DFT results

orthorhombic Ni₅GeAs₂ [Immm] was studied in vdW-DF3-opt2, where its DOS near E_F (about ±0.2 eV) equals 0.679 states/eV per atom.
Within r²SCAN+rVV10, monoclinic Tl₃Cr₂SbSe₆ [C2/m] is found to have a 6s orbital population per Tl atom (occupied states) of 1.8, a barycentre of the filled part of the Tl 6s band referenced to the Fermi energy of -5.65 eV, a 6p orbital population per Tl atom (occupied states) of 1.0, a 3d orbital population per Cr atom (occupied states) of 4.7, a barycentre of the filled part of the Cr 3d band referenced to the Fermi energy of -2.77 eV and a 5s orbital population per Sb atom (occupied states) of 1.9.
Gallium-site germanium in alpha-GaF₃ was studied in hybrid DFT (HSE06), where its (-/+) charge transition level above the VBM equals 6.41 eV and its (-/+) charge transition level below the CBM equals 1.34 eV.
Within hybrid DFT (HSE06), monoclinic AgMn₂Se₄ [P2/m] is found to have a calculated single-spin-channel band gap of 1.96 eV.
Within r²SCAN+U, Cr2TiO4 [I41/amd] (at 300 K) is found to have a lattice heat conductivity of 8.3 W/mK, a lattice thermal conductivity κ_pure of isotopically pure material of 8.3 W/mK, a lattice thermal conductivity of a polycrystal with 100 nm grains of 6.4 W/mK, a thermal diffusivity of the lattice of 3.2 mm²/s, a volumetric specific heat at constant volume of 2.57 MJ/(m³ K) and an anharmonic phonon linewidth as a percentage of phonon frequency (weighted by heat capacity) of 1.7.
monoclinic MgHf₅N₆ [C2/m] was studied in DFT (r2SCAN), where its unscreened plasma frequency equals 5.94 eV, its square root of the mean-square Fermi velocity equals 8.16 ×10⁵ m/s, its ρλ equals 11.9 ×10⁻¹⁶ Ω m², its ω_p,min equals 4.93 eV, its largest intraband plasma frequency equals 6.67 eV and its figure of merit ρλ along the optimal transport axis equals 9.71 ×10⁻¹⁶ Ω m².
Within DFT (r2SCAN), tetragonal CaMgAgGe₂ [I-4m2] is found to have a partial DOS of Ca 3d states at E_F per eV and Ca atom of 0.15, a partial DOS of Ag 4d states at E_F per eV and Ag atom of 0.050, a partial DOS of Ge 4s states at E_F per eV and Ge atom of 0.023 and a partial DOS of Ge 4p states at E_F per eV and Ge atom of 0.30.
wakefieldite-(Nd) (NdVO₄) (at the r²SCAN equilibrium geometry) was studied in B3LYP (remark: 4f levels left out), where its calculated E_g equals 4.81 eV. As measured, it has an optical gap of 3.72 eV (zircon, single crystal, 298 K, direct, from Urbach-edge fit, optical absorption).
Within r²SCAN+U, tetragonal CuMg₃₀ZnO₃₂ [P4/mmm] is found to have an energy above the convex hull of 9 meV per atom and a calculated density of 3.82 g/cc.
Within DFT (r2SCAN), Sc3Cu8 [C2/m] is found to have an intensity reflection coefficient at 450 nm of 44 %, an intensity reflection coefficient at 550 nm of 49 %, an intensity reflection coefficient at 633 nm of 54 % and an intensity reflection coefficient at 650 nm of 55 %.
rhombohedral ReBr₃ [R-3m] was studied in r²SCAN+rVV10, where its single-crystal elastic constant C11 equals 36.1 GPa, its single-crystal elastic constant C12 equals 15.9 GPa, its single-crystal elastic constant C13 equals 10.5 GPa, its single-crystal elastic constant C33 equals 13.1 GPa, its single-crystal elastic constant C44 equals 10.3 GPa and its single-crystal elastic constant C14 equals -4.2 GPa.
Within DFT (r2SCAN), orthorhombic BaSr₅Ca₆ [Immm] is found to have a Ba magnetic moment of 0.07 μB.
Within r²SCAN with HSE06 band edges, zinc-site vanadium in tetragonal Zn₂OS [I-42d] is found to have an emission bandwidth at 300 K for electron capture by a center of charge +2 of 0.53 eV.
Within DFT (PBEsol), orthorhombic TiNbW₂N₄ [Amm2] is found to have a bulk modulus of 362 GPa.
orthorhombic CsAg₂Br₃ [Cmcm] was studied in r²SCAN+rVV10 shifted to the HSE06 gap, where its n_∞ equals 1.89, its ε_inf equals 3.56, its optical constant n at 589 nm equals 1.94, its optical birefringence (λ → ∞) equals 0.016, its refractive-index anisotropy at 589 nm equals 0.024 and its Abbe coefficient equals 20.
monoclinic LuFCl₂ [C2/c] (8 GPa) was studied in DFT (r2SCAN), where its longest Cl bond length in the first coordination shell equals 3.293 Å and its volume strain ε_V equals -9.408 %.